When trigonal diniobium nitride (P3̄m1, No. 164) is calculated with DFT-r2SCAN, the G-modulus is 113 GPa and the elastic modulus is 293 GPa.
When orthorhombic scandium arsenate (Cmcm, No. 63) is calculated with DFT-r2SCAN, the G-modulus is 52.4 GPa, the elastic modulus is 131 GPa, the Poisson ratio is 0.25, the calculated density is 3.99 g/cm^3, the K is 79.7 GPa and the Ranganathan–Ostoja-Starzewski anisotropy index is 0.92.
When trigonal strontium cadmium arsenide (SrCd₂As₂) (P3̄m1, No. 164) is calculated with r²SCAN+rVV10, the G-modulus is 33 GPa and the elastic modulus is 82 GPa.
When huntite-type erbium aluminum borate is calculated with DFT-r2SCAN, the G-modulus is 93.6 GPa, the elastic modulus is 244 GPa, the Poisson ratio is 0.30, the calculated density is 4.50 g/cm^3, the K is 199 GPa and the Ranganathan–Ostoja-Starzewski anisotropy index is 0.82.
We ran r²SCAN+U+rVV10 on monoclinic cesium tetraiodoferrate(III) (P2₁/c, No. 14) and found that its G-modulus is 5.2 GPa, its elastic modulus is 13.5 GPa, its Poisson ratio is 0.29, its calculated density is 4.47 g/cm^3, its K is 10.8 GPa and its Ranganathan–Ostoja-Starzewski anisotropy index is 0.58.
We ran DFT-r2SCAN on Ba6Rh2PdAg (R3) and found that its G-modulus is 8.2 GPa, its elastic modulus is 22.0 GPa, its Poisson ratio is 0.35, its calculated density is 5.23 g/cm^3, its K is 23.7 GPa and its Ranganathan–Ostoja-Starzewski anisotropy index is 0.23.
We ran DFT-r2SCAN on trigonal strontium nitride (P3̄m1, No. 164) and found that its G-modulus is 11 GPa and its elastic modulus is 28 GPa.
When orthorhombic iron oxyfluoride (Pmn2₁, No. 31) is calculated with r²SCAN+U, the G-modulus is 62.4 GPa, the elastic modulus is 165 GPa, the Poisson ratio is 0.32, the calculated density is 4.55 g/cm^3, the K is 150 GPa and the Ranganathan–Ostoja-Starzewski anisotropy index is 1.0. When FeOF (rutile, P42/mnm) is measured, the density is 4.55 g/cm³ (single crystal, X-ray density, X-ray cell).